Crystal & Space group & Functional & Result \\
\hline
BaMgCu & P4/nmm & DFT-PBEsol & volume of the conventional unit cell (Z = 2) 169.6 Å³ \\
triclinic Zn35OTe27S7 & P1 & HSEsol & volume of the conventional unit cell 1777 Å³; number of formula units Z 1 \\
trigonal CuAu5Ga2Bi2 & P3m1 & PET-OMat-S (machine-learned potential) & volume of the conventional unit cell (10 atoms) 228.7 Å³ \\
orthorhombic Ge2N2O & Cmc21 & DFT (LDA) & volume of the conventional unit cell (20 atoms) 271.9 Å³; volume per atom 13.60 Å³ \\